{"formula": "Zn2SeCl2", "sg": "I-4m2", "xc": "r2SCAN+rVV10", "net moment [μB/formula unit]": 0.00}